DFT results

When Ta₂CSe₂ (space group C2/m, no. 12) is calculated with r2SCAN+D3(BJ), the unit cell volume (Z = 2) is 172.7 Å³.
When YRh₂B₂C (space group Fmmm, no. 69) is calculated with DFT-PBEsol, the unit cell volume is 289.1 Å³ and the number of formula units Z is 4.
We ran DFT-r2SCAN on Co₃WN₄ (space group I4̄2m, no. 121) and found that its unit cell volume (Z = 2) is 179.8 Å³.
We ran r2SCAN+rVV10 on Sr₅GeBi₂ (space group Pnma, no. 62) and found that its unit cell volume is 1171 Å³ and its number of formula units Z is 4.
When cubic antiperovskite Li₃OCl is calculated with PET-OMAD-S+D3(BJ) (machine-learned potential), the unit cell volume (5 atoms) is 53.75 Å³.
When MnPt₄Co₄ (space group I4/mmm, no. 139) is calculated with DFT-PBEsol, the unit cell volume (18 atoms) is 233.0 Å³.
When CdMg2Se3 (space group Immm) is calculated with vdW-DF2, the unit cell volume is 284.8 Å³, the number of formula units Z is 2 and the volume per atom is 23.74 Å³.
When MgCdS₂ (space group P4̄m2, no. 115) is calculated with PBEsol0, the unit cell volume is 93.52 Å³, the number of atoms in the cell is 4 and the volume per atom is 23.38 Å³.
When CsRb₃Ni₂O₄ (space group Amm2, no. 38) is calculated with DFT-HSE06, the unit cell volume (20 atoms) is 484.0 Å³.
We ran DFT-r2SCAN on Ru₂NiAl₃ (space group P4/mmm, no. 123) and found that its unit cell volume is 76.93 Å³, its number of atoms in the cell is 6 and its volume per atom is 12.82 Å³.
We ran DFT-PBEsol on In2GaAs3 (space group Imm2) and found that its unit cell volume is 315.5 Å³ and its number of atoms in the cell is 12.
When Mg₂CoGa₈ (space group P4/mmm, no. 123) is calculated with DFT-r2SCAN, the unit cell volume is 182.7 Å³ and the number of formula units Z is 1.
When CdSbI (space group P2₁/m, no. 11) is calculated with optB88-vdW, the unit cell volume (6 atoms) is 243.1 Å³.
We ran r2SCAN+rVV10 on Pb₂Sn₃S₈ (space group C2/m, no. 12) and found that its unit cell volume (26 atoms) is 661.7 Å³.
When MgCo₆Ge₆ (space group P6/mmm, no. 191) is calculated with DFT-PBEsol, the unit cell volume is 168.7 Å³ and the number of formula units Z is 1.
When SnMo₂Se₅ (space group P2₁, no. 4) is calculated with r2SCAN+rVV10, the unit cell volume is 1453 Å³ and the number of atoms in the cell is 64.